A Mo_V center in α-V2Zn2O7 was studied in r2SCAN with HSE06 band edges (remark: further charges may be stable), where its transition level above valence band (+1/0) equals 3.13 eV and its transition level below conduction band (+1/0) equals 0.91 eV.